Simulation summary

Formula  Symmetry  Theory  Volume of the unit cell (Z = 4) [Å³]
CuIrSnSe4  Imma  MACE-MPA-0 (machine-learned potential)  621.3